First-principles data

Within r2SCAN, orthorhombic Ti$_3$V$_{13}$ in Amm2 is found to have a cell volume of 465.3 Å³ and a number of formula units Z of 2.
trigonal WMo$_3$S$_4$Se$_2$Te$_2$ in P3m1 was studied in r²SCAN+D3(BJ), where its cell volume equals 242.7 Å³ and its number of formula units Z equals 1.
tetragonal SrIrIn$_5$ in P4/mmm was studied in r2SCAN, where its cell volume (7 atoms) equals 171.2 Å³.
Within r2SCAN, Ca2LaTaO6 in P21 is found to have a cell volume of 272.8 Å³ and a number of formula units Z of 2.
monoclinic Ta$_2$O$_5$ in C2/m was studied in r²SCAN+SOC, where its cell volume (Z = 2) equals 245.0 Å³.
Within BLYP, BaY2ZnO5 in Pnma is found to have a cell volume of 527.8 Å³, a number of formula units Z of 4 and a volume per atom of 14.66 Å³.
Within LDA, rhombohedral AuAl in R$\bar{3}$m is found to have a cell volume (hexagonal axes, Z = 3) of 97.44 Å³.
tetragonal Hf$_2$CuIn in P4/mmm was studied in HSE06, where its cell volume (Z = 1) equals 77.05 Å³.
tetragonal NiSi$_2$ in I4/mmm was studied in PBE, where its cell volume equals 77.41 Å³ and its number of atoms in the cell equals 6.
Within r²SCAN+rVV10, PbPaCl6 in C2/m is found to have a cell volume (16 atoms) of 499.2 Å³ and a volume per atom of 31.20 Å³.
orthorhombic ScInSe$_3$ in F222 was studied in r²SCAN+rVV10, where its cell volume (Z = 16) equals 1993 Å³.
trigonal InBNSb in P3m1 was studied in r2SCAN, where its cell volume (4 atoms) equals 69.58 Å³ and its volume per atom equals 17.39 Å³.
Bi2O2BrCl in Imma was studied in SevenNet-l3i5+D3(BJ) (machine-learned potential), where its cell volume (24 atoms) equals 471.9 Å³.
Within r2SCAN, tetragonal Ta$_2$VW$_5$ in I4/mmm is found to have a cell volume (Z = 2) of 256.0 Å³ and a volume per atom of 16.00 Å³.
Within PBEsol, tetragonal Zr$_2$GeAsTe$_2$ in P$\bar{4}$m2 is found to have a cell volume (6 atoms) of 127.5 Å³.
Within PBEsol+D3(BJ), zinc blende HgSe is found to have a cell volume (Z = 4) of 221.4 Å³.